Simulation summary

Task: estimate the HSE result for TiW2Se2S4 (space group P3m1, #156).
Answer: calculated minimum direct energy gap 0.90 eV, calculated SOC-corrected band gap 0.17 eV and calculated spin-orbit-corrected direct band-gap energy 0.90 eV

Q: What does r2SCAN+SOC give for La3MoN5 (space group I4/mcm, #140) (remark: The undoped crystal's own electrons and holes change the coefficient by 10 μV/K or more up to 10¹⁹ per cm³ at 900 K, and the second set's often at heavier doping and lower temperature too. Those values hang on the gap, and on giving electrons and holes the same relaxation time. r2SCAN usually makes a gap too narrow. HSE06 gives these bands a gap of 1.48 eV)?
A: The intrinsic carrier concentration at 600 K is 2.7e+16 cm⁻³ and the intrinsic carrier concentration at 900 K is 1.2e+18 cm⁻³.

Task: estimate the r2SCAN+SOC result for CB electrons in SiSeS (space group C2/m, #12).
Answer: Seebeck coefficient α for a doping density of 1e+18/cm³ at 600 K -612 μV K⁻¹, Seebeck coefficient α for a doping density of 1e+19/cm³ at 600 K -414 μV K⁻¹, Seebeck coefficient α for a doping density of 1e+20/cm³ at 600 K -221 μV K⁻¹ and Seebeck coefficient α for a doping density of 1e+21/cm³ at 600 K -77 μV K⁻¹

Task: estimate the r²SCAN result for Zr2NbPt9 (space group P4/mmm).
Answer: ρλ product along the least favorable axis 46.9 ×10⁻¹⁶ Ω m² and current spin polarisation P 11 %

Task: estimate the HSE result for Ba2CuMn(P2O7)2 (space group P1, #1).
Answer: size of the largest magnetic moment inside any manganese atomic sphere 4.17 Bohr magnetons and size of the largest magnetic moment inside any copper atomic sphere 0.79 Bohr magnetons

Task: estimate the r²SCAN result for TaNbW (space group Fmm2, #42).
Answer: average Bader volume of Ta 17.0 Å^3, average Bader volume of Nb 16.1 Å^3 and average Bader volume of W 18.5 Å^3

Q: What does r2SCAN+U give for FeF2 (space group Pbca, #61)?
A: The avg. Bader charge (Fe) is 1.61 e and the avg. Bader charge (F) is -0.81 e.

Task: estimate the r²SCAN result for Sc5MgAs6 (space group C2/m, #12).
Answer: unscreened Drude ħω_p 2.91 eV, first (lowest) plasmon energy 17.15 eV, interband threshold energy Eib 0.42 eV, absorptance averaged over the solar spectrum in the opaque limit 59 %, visible light transmission (VLT) through a 10 nm film 38 % and width of the hyperbolic region 0.00 eV

Q: What does SevenNet-l3i5 (machine-learned potential) give for Zn substituting for In (Zn_In) in MgInGaO4 (space group Imma, #74) (site fraction 1/4)?
A: The substitutional energy is 1.70 eV.

Q: What does r2SCAN with HSE06 band edges give for H in an interstitial position (H_i) in Be4Te3Se (space group P-4m2, #115)?
A: The zero-phonon line (ZPL) for electron capture at q = +1 is 1.34 eV, the dFC (electron capture, initial charge state +1) is 0.86 eV, the mean phonon energy of the q → q − 1 electron-capture transition with q = +1 is 85 meV, the lower-bound estimate of the Huang–Rhys parameter S for electron trapping in charge state +1 is 10.1 and the configuration-coordinate crossing-point barrier for electron capture by the +1 charge state is 0.07 eV.

Q: What does r2SCAN+rVV10 give for Bi2MgO6(110) on Si(110)?
A: The work of separation (WoS) is 4.35 J/m^2 and the shortest film–substrate distance is 1.60 Å.

Q: What does r²SCAN give for HfZrTa2Ge2 (space group I4mm, #107)?
A: The unit-cell edge length a is 3.865 Å and the c lattice constant is 14.81 Å.

Q: What does r²SCAN give for a neutral O vacancy (V_O) in SrLa2WO7 (space group P2_1/c, #14) (Wyckoff 4e, x = 0.24, y = 0.16, z = 0.74, oxygen-rich growth conditions)?
A: The formation energy before geometry optimization is 6.21 eV and the total moment difference (final − initial) is 0.0 Bohr magnetons.

Task: estimate the HSE result for Bi2CmO4At (space group P4/mmm, #123).
Answer: calculated energy gap 1.17 eV

Q: What does r²SCAN give for SrMgIr2Si (space group P4/nmm, #129)?
A: The ħω_ph at 50% of cumulative ρ(77 K) is 11 meV.

Q: What does r²SCAN give for Cu3Si (space group P6_3/mmc, #194)?
A: The mean atomic volume is 11.6 A^3/atom.

Q: What does r2SCAN+rVV10 give for 1L phosphorene/W(100) (remark: the sheet didn't stay whole)?
A: The unrelaxed W_sep is 7.048 J/m^2, the vertical distance between the monolayer and the surface is 1.565 Å, the WF of the contact is 4.200 eV and the change in E_vac after adding the 2D layer is 0.257 eV.

Task: estimate the PBEsol+SOC result for CoS (space group P6_3/mmc, #194) (lattice fixed to that of TaS).
Answer: magnetization M 0.78 μB/atom

Task: estimate the r²SCAN result for BaYMgNbO6 (space group P1).
Answer: wavenumber of the highest-lying longitudinal polar phonon 760 cm-1

Task: estimate the r²SCAN result for Pr2Co3Ge5 (space group Ibam, #72).
Answer: Drude plasma frequency 2.55 eV, root-mean-square Fermi velocity 2.81 ×10⁵ m/s, figure of merit ρ0λ 23.7 ×10⁻¹⁶ Ω m², ωp,min 2.45 eV, ωp,max 2.67 eV and ρ × λ (best axis) 22.6 ×10⁻¹⁶ Ω m²

Q: What does r²SCAN give for YCoC (space group P4_2/mmc, #131)?
A: The shear modulus is 67 GPa and the Young's modulus is 173 GPa.

Q: What does r²SCAN give for InGaAl2N4 (space group R-3m, #166)?
A: The calculated direct gap Eg,dir is 3.147 eV.

Task: estimate the rVV10 result for GaS (space group C2/m).
Answer: electron effective mass m* 0.25 m₀

Q: What does r²SCAN give for the (210) surface of YSc7V7O28(NO4) (space group Fmm2)?
A: The E_surf is 0.75 J/m^2.

Task: estimate the PBEsol+DMFT result for MgHfFe4 (space group F-43m, #216).
Answer: largest long-lived d-shell local moment in the paramagnetic state 0.963 Bohr magnetons and largest instantaneous d-shell moment m_inst 1.982 Bohr magnetons

Q: What does r2SCAN+U give for BaCo(SO4)2 (space group P-1) (at 300 K)?
A: The heat capacity at constant volume (Cv) is 1.98 MJ/(m³ K).

Q: What does r2SCAN+SOC give for neutral La on the Pd site (La_Pd) (site 3 of 3) in La2PtPd5 (space group Pbam, #55) (32-atom host supercell)?
A: The N(E) within ~0.4 eV of EF is 0.237 states/eV per atom.

Task: estimate the r²SCAN result for Cr4ZnC2P (space group P-6m2).
Answer: partial DOS of Cr 3d states at EF per eV and Cr atom 0.91, partial DOS of Zn 3d states at EF per eV and Zn atom 0.006, partial DOS of C 2p states at EF per eV and C atom 0.19 and partial DOS of P 3p states at EF per eV and P atom 0.42

Task: estimate the r²SCAN result for Na3Li2Cu5O6F2 (space group P2_1/m, #11) (remark: the magnetic order is undecided).
Answer: magnetization M 0.00 μB/atom

Task: estimate the r²SCAN result for Ca3ZnIn (space group Cmcm).
Answer: unscreened Drude ħω_p 3.65 eV, first (lowest) plasmon energy 10.56 eV, plasmonic figure of merit −ε′/ε″ at 633 nm 1.3, absorptance averaged over the solar spectrum in the opaque limit 33 %, visible light transmission (VLT) through a 10 nm film 49 % and width of the hyperbolic region 0.00 eV

Task: estimate the r²SCAN result for Rb2ZrCl2Br4 (space group C2/m, #12) (uniaxially strained by -1% along [010]).
Answer: wavenumber of the lowest-lying optical phonon at the Brillouin zone centre (negative if imaginary) 12.37 cm-1, average high-frequency dielectric constant 3.170 and directionally averaged long-wavelength refractive index 1.780

Q: What does r2SCAN+rVV10 with HSE06 band edges give for F-43m BN(110) on Pna21 CdP2(110), fit 3?
A: The valence band offset of BN with respect to CdP2 is -2.59 eV and the conduction band offset of BN with respect to CdP2 is 1.08 eV.